Calculated properties

r2SCAN meta-GGA gives Zn$_4$Mg$_3$Ca$_2$ (space group #12) an ε$_2$^inter(0.5 eV) of 123, an ε$_2$^inter(0.75 eV) of 73, an ε$_2$^inter(1 eV) of 42, an ε$_2$^inter(1.25 eV) of 26, an ε$_2$^inter(1.5 eV) of 20 and an ε$_2$^inter(2 eV) of 11.
r2SCAN meta-GGA gives AgBaO$_2$ (space group #63) an ε$_2$^inter(0.5 eV) of 0.25, an ε$_2$^inter(0.75 eV) of 0.00, an ε$_2$^inter(1 eV) of 0.00, an ε$_2$^inter(1.25 eV) of 0.00, an ε$_2$^inter(1.5 eV) of 0.04 and an ε$_2$^inter(2 eV) of 0.88.
r2SCAN meta-GGA gives AlB$_2$ (space group #191) an ε$_2$^inter(0.5 eV) of 2.3, an ε$_2$^inter(0.75 eV) of 1.9, an ε$_2$^inter(1 eV) of 1.8, an ε$_2$^inter(1.25 eV) of 1.7, an ε$_2$^inter(1.5 eV) of 1.8 and an ε$_2$^inter(2 eV) of 2.4.
r2SCAN meta-GGA gives Pt$_3$PdTh$_4$ (space group #25) an ε$_2$^inter(0.5 eV) of 60, an ε$_2$^inter(0.75 eV) of 38, an ε$_2$^inter(1 eV) of 35, an ε$_2$^inter(1.25 eV) of 26, an ε$_2$^inter(1.5 eV) of 21 and an ε$_2$^inter(2 eV) of 14.
r2SCAN meta-GGA gives Zn$_3$Ni$_4$Ta$_2$ (space group #164) an ε$_2$^inter(3 eV) of 21 and an ε$_2$^inter(5 eV) of 9.2.
r2SCAN meta-GGA predicts that Ga$_3$In (space group #194) has an ε$_2$^inter(0.5 eV) of 194, an ε$_2$^inter(0.75 eV) of 156, an ε$_2$^inter(1 eV) of 78, an ε$_2$^inter(1.25 eV) of 45, an ε$_2$^inter(1.5 eV) of 34 and an ε$_2$^inter(2 eV) of 13.
r²SCAN+rVV10 gives BaInGeF (space group P4/nmm) an ε$_2$^inter(3 eV) of 12 and an ε$_2$^inter(5 eV) of 5.0.
r2SCAN meta-GGA gives Zn$_2$Sc$_6$CO (space group #225) an ε$_2$^inter(3 eV) of 9.4 and an ε$_2$^inter(5 eV) of 7.4.
r2SCAN meta-GGA gives Zr$_4$Si$_3$Sb$_5$ (space group #115) an ε$_2$^inter(0.5 eV) of 19, an ε$_2$^inter(0.75 eV) of 18, an ε$_2$^inter(1 eV) of 16, an ε$_2$^inter(1.25 eV) of 15, an ε$_2$^inter(1.5 eV) of 15 and an ε$_2$^inter(2 eV) of 21.
r2SCAN meta-GGA gives B20 RhSi (space group P213) an ε$_2$^inter(3 eV) of 17 and an ε$_2$^inter(5 eV) of 13.
r2SCAN meta-GGA gives In$_3$Rh$_2$La$_3$ (space group #12) an ε$_2$^inter(0.5 eV) of 52, an ε$_2$^inter(0.75 eV) of 45, an ε$_2$^inter(1 eV) of 37, an ε$_2$^inter(1.25 eV) of 28, an ε$_2$^inter(1.5 eV) of 23 and an ε$_2$^inter(2 eV) of 20.
r2SCAN meta-GGA predicts that RhSc$_2$GeSi (space group #12) has an ε$_2$^inter(0.5 eV) of 46, an ε$_2$^inter(0.75 eV) of 28, an ε$_2$^inter(1 eV) of 23, an ε$_2$^inter(1.25 eV) of 20, an ε$_2$^inter(1.5 eV) of 22 and an ε$_2$^inter(2 eV) of 17.
r2SCAN meta-GGA gives Y2Ir2Ge (space group C2/c) an ε$_2$^inter(3 eV) of 14 and an ε$_2$^inter(5 eV) of 8.6.
r²SCAN+rVV10 gives Sn6SbTe3S2 (space group C2/m) an ε$_2$^inter(3 eV) of 16 and an ε$_2$^inter(5 eV) of 3.7.
r2SCAN meta-GGA predicts that Al$_7$Au$_3$Y (space group #167) has an ε$_2$^inter(0.5 eV) of 20, an ε$_2$^inter(0.75 eV) of 18, an ε$_2$^inter(1 eV) of 26, an ε$_2$^inter(1.25 eV) of 30, an ε$_2$^inter(1.5 eV) of 28 and an ε$_2$^inter(2 eV) of 32.
r2SCAN meta-GGA predicts that AlIr$_2$YLa (space group #44) has an ε$_2$^inter(3 eV) of 17 and an ε$_2$^inter(5 eV) of 7.8.